Q: What does DFT-HSE06 give for the (001) surface of SrCu2O3 (Cmmm) (ending in half a plane of Sr over Cu2O3, from the bulk band edges)?
A: The CBM depth below vacuum is -0.28 eV.

Q: What does r2SCAN+rVV10 give for the (110) surface of InAgSeS (I2₁2₁2₁) (S-terminated, with AgIn beneath, from the bulk band edges)?
A: The CBM depth below vacuum is 5.19 eV.

Q: What does DFT-r2SCAN give for the (022̄1) surface of HfSr₄O₆ (R3̄c) (O-terminated, with Sr₂O (out of Sr₂O₂) and O beneath, from the bulk band edges)?
A: The CBM depth below vacuum is 0.30 eV.

Task: estimate the DFT-r2SCAN result for the (110) surface of rocksalt strontium oxide (Fm3̄m) (terminated by a half layer of SrO, with SrO beneath, from the bulk band edges).
Answer: CBM depth below vacuum 0.20 eV
In the lab, SrO (Fm-3m) shows a surface electron affinity of 1 eV.

Q: What does DFT-HSE06 give for the (010) surface of Mg5Se4S (Immm) (ending in Mg5Se4S over Mg5Se4S, from the bulk band edges)?
A: The CBM depth below vacuum is 2.76 eV.

Q: What does DFT-HSE06 give for the (100) surface of Al8SbAs7 (F-43m) (ending in half a plane of Al over 4 As, from the bulk band edges)?
A: The CBM depth below vacuum is 4.04 eV.

Task: estimate the DFT-HSE06 result for the (100) surface of Ba4AgAuO6 (Cmcm) (ending in O over O and 2 Ba, from the bulk band edges).
Answer: CBM depth below vacuum 0.34 eV

Q: What does DFT-r2SCAN give for the (001) surface of magnesium pyrovanadate (P1̄) (O-terminated, with O, Mg and V beneath, from the bulk band edges)?
A: The CBM depth below vacuum is 4.41 eV.

Q: What does PBEsol+D3 give for the (112̄0) surface of In₄NP₃ (P3m1) (film 4.0 angstroms in thickness)?
A: The CBM depth below vacuum is 3.37 eV.

Q: What does r2SCAN+rVV10 give for the (101) surface of SnCd₂SiAs₄ (I4̄) (Cd-terminated, with As and Sn beneath, from the bulk band edges)?
A: The CBM depth below vacuum is 4.36 eV.

Q: What does DFT-r2SCAN give for the (210) surface of BiGdO₄ (P2₁/c) (terminated by 2 O (out of 3 O), with O, O, O, O (out of 3 O) and O beneath, from the bulk band edges)?
A: The CBM depth below vacuum is 5.35 eV.

Q: What does DFT-HSE06 give for the (011̄2) surface of PdNiF₆ (R3̄) (terminated by a half layer of F, with 2 F and NiPd beneath, from the bulk band edges)?
A: The CBM depth below vacuum is 7.00 eV.

Task: estimate the DFT-r2SCAN result for the (101) surface of ULiN₂ (I4₁/amd) (Li-terminated, with N beneath, from the bulk band edges).
Answer: CBM depth below vacuum 2.19 eV

Task: estimate the r2SCAN+rVV10 result for the (110) surface of AlHg₂CuTe₄ (Pmn2₁) (Al-terminated, with Te beneath, from the bulk band edges).
Answer: CBM depth below vacuum 4.37 eV

Task: estimate the DFT-HSE06 result for the (001) surface of SnBe₂GeP₄ (I4̄) (terminated by a half layer of P, with BeSn beneath, from the bulk band edges).
Answer: CBM depth below vacuum 3.13 eV

Q: What does DFT-r2SCAN give for the (100) surface of Bi₂CsF₇ (Cmmm) (film 10.9 angstroms in thickness)?
A: The CBM depth below vacuum is 2.73 eV.

Q: What does DFT-HSE06 give for the (001) surface of Al₂GaCu₃Se₆ (C2) (CuGaSe₂-terminated, with CuAlSe₂ and CuAlSe₂ beneath, from the bulk band edges)?
A: The CBM depth below vacuum is 3.85 eV.

Q: What does DFT-HSE06 give for the (0001) surface of molybdenum sulfide selenide (P3̄m1) (S-terminated, with Mo beneath, from the bulk band edges)?
A: The CBM depth below vacuum is 4.48 eV.

Q: What does r2SCAN+D3(BJ)-ATM+SOC give for the (112̄0) surface of cesium tribromide (R3̄m) (film 9.6 angstroms in thickness)?
A: The CBM depth below vacuum is 4.29 eV.

Task: estimate the DFT (LDA) result for a sheet of Ga2TeS (C2/m) (2 layers).
Answer: CBM depth below vacuum 4.35 eV

Task: estimate the DFT-r2SCAN result for the (11-20) surface of Cs3(B12H12)Br (R-3m) (ending in half a plane of Cs over 2 H, from the bulk band edges).
Answer: CBM depth below vacuum 0.10 eV

Task: estimate the DFT-HSE06 result for the (101) surface of MgSe₂ (Pnnm) (Se-terminated, with Mg beneath, from the bulk band edges).
Answer: CBM depth below vacuum 3.88 eV

Q: What does DFT-HSE06 give for the (010) surface of Au₂Se₃O₁₀ (Cmc2₁) (Au₂Se₂O₄-terminated, with Se beneath, from the bulk band edges)?
A: The CBM depth below vacuum is 5.86 eV.

Task: estimate the DFT-HSE06 result for the (001) surface of anglesite (lead(II) sulfate) (terminated by 2 O, with S beneath, from the bulk band edges).
Answer: CBM depth below vacuum 2.53 eV